With r2SCAN+rVV10, we obtain for Cs3CeTh2Se6 (space group C2/m) a density of states at the Fermi level with spin-orbit coupling of 0.69 per eV per atom.

With r²SCAN, we obtain for TlCuAlF6 (space group C2) a DOS effective mass m$_d$* of the conduction band of 13 m_0, a conduction-band effective DOS at 300 K of 1.1e+21 per cm³, an energy separation to the next conduction band of the same spin of 3.30 eV, an energy of the opposite-spin conduction band minimum above the CBM of 3.34 eV, an effective hole mass of 31 m_0 and a valence-band density-of-states effective mass of 14 m_0.

With PBE0, we obtain for rock-salt LaN (space group Fm-3m) a formation energy of -1.40 eV/atom. When it is measured, the formation enthalpy is -72 kcal/mol (298 K).

With r²SCAN, we obtain for As$_7$Ga$_8$P (space group F$\bar{4}$3m, No. 216) a magnetization M of 0.00 μB per atom.